{"formula": "BaCoGe", "sg": "C2/m", "xc": "r2SCAN", "zz component of the Ba electric-field-gradient tensor in its principal axis system [×10²¹ V/m²]": 6.35, "EFG asymmetry parameter η at the Ba site": 0.84, "unsigned quadrupole coupling constant (QCC) of Ba [MHz]": 36.2, "frequency of the uppermost Ba NQR line [MHz]": 20.1, "zz component of the Co electric-field-gradient tensor in its principal axis system [×10²¹ V/m²]": 7.02, "EFG asymmetry parameter η at the Co site": 0.92}
{"formula": "Sb2Te", "sg": "Cmcm", "xc": "r²SCAN+rVV10", "zz component of the Te electric-field-gradient tensor in its principal axis system [×10²¹ V/m²]": 6.75, "EFG asymmetry parameter η at the Te site": 0.58}
{"formula": "CuGaSeS", "sg": "I212121", "xc": "r2SCAN", "zz component of the Cu electric-field-gradient tensor in its principal axis system [×10²¹ V/m²]": -1.61, "EFG asymmetry parameter η at the Cu site": 0.09, "unsigned quadrupole coupling constant (QCC) of Cu [MHz]": 8.57, "frequency of the uppermost Cu NQR line [MHz]": 4.29, "zz component of the Ga electric-field-gradient tensor in its principal axis system [×10²¹ V/m²]": 0.54, "EFG asymmetry parameter η at the Ga site": 0.23}
{"formula": "C13H15NO4S", "sg": "P21", "xc": "r²SCAN+rVV10", "zz component of the N electric-field-gradient tensor in its principal axis system [×10²¹ V/m²]": -8.21, "EFG asymmetry parameter η at the N site": 0.32, "unsigned quadrupole coupling constant (QCC) of N [MHz]": 4.06, "frequency of the uppermost N NQR line [MHz]": 3.36, "zz component of the S electric-field-gradient tensor in its principal axis system [×10²¹ V/m²]": 20.4, "EFG asymmetry parameter η at the S site": 0.62}
{"formula": "CsBa2Cr2H11", "sg": "I4/mmm", "xc": "r2SCAN", "zz component of the Cs electric-field-gradient tensor in its principal axis system [×10²¹ V/m²]": 1.80, "EFG asymmetry parameter η at the Cs site": 0.00, "unsigned quadrupole coupling constant (QCC) of Cs [MHz]": 0.149, "frequency of the uppermost Cs NQR line [MHz]": 0.032, "zz component of the Ba electric-field-gradient tensor in its principal axis system [×10²¹ V/m²]": 0.64, "EFG asymmetry parameter η at the Ba site": 0.00}
{"formula": "CaTi3O7", "sg": "Pnma", "xc": "r2SCAN", "zz component of the Ca electric-field-gradient tensor in its principal axis system [×10²¹ V/m²]": -3.38, "EFG asymmetry parameter η at the Ca site": 0.44, "unsigned quadrupole coupling constant (QCC) of Ca [MHz]": 3.34, "frequency of the uppermost Ca NQR line [MHz]": 0.701}
{"formula": "Ag3Sc3ZrTe8", "sg": "R-3m", "xc": "r²SCAN+rVV10", "zz component of the Ag electric-field-gradient tensor in its principal axis system [×10²¹ V/m²]": 0.56, "EFG asymmetry parameter η at the Ag site": 0.95, "zz component of the Sc electric-field-gradient tensor in its principal axis system [×10²¹ V/m²]": -0.68, "EFG asymmetry parameter η at the Sc site": 0.03, "unsigned quadrupole coupling constant (QCC) of Sc [MHz]": 3.60, "frequency of the uppermost Sc NQR line [MHz]": 0.772}
{"formula": "RbTlNiCl6", "sg": "P312", "xc": "r²SCAN+U+rVV10", "zz component of the Ni electric-field-gradient tensor in its principal axis system [×10²¹ V/m²]": 0.26, "EFG asymmetry parameter η at the Ni site": 0.00, "unsigned quadrupole coupling constant (QCC) of Ni [MHz]": 1.02, "frequency of the uppermost Ni NQR line [MHz]": 0.512, "zz component of the Cl electric-field-gradient tensor in its principal axis system [×10²¹ V/m²]": -11.7, "EFG asymmetry parameter η at the Cl site": 0.77}